Calculated properties

* S<sub>2</sub>SeSnZn<sub>2</sub> (P3m1): HSEsol theoretical smallest direct gap 1.993 eV, hole mass (harmonic mean over directions) 0.583 m_e
* CuN<sub>2</sub>S<sub>2</sub>Sc<sub>3</sub> (P-4m2): HISS theoretical smallest direct gap 3.542 eV
* Cd<sub>3</sub>Hg<sub>3</sub>S<sub>2</sub>Se<sub>4</sub> (P3m1): HSE06 theoretical smallest direct gap 0.615 eV, hole mass (harmonic mean over directions) 0.188 m_e
* Al<sub>5</sub>As<sub>5</sub>Ga<sub>2</sub>P<sub>2</sub> (R3m): HSE06 theoretical smallest direct gap 2.131 eV, hole mass (harmonic mean over directions) 0.258 m_e